Simulation summary

compound & space group & theory & volume of the unit cell (5 atoms) [Å³] & volume per atom [Å³] \\
\hline
Li₂HfN₂ & P3̄m1, trigonal & GGA-PBE & 50.01 & 10.00 \\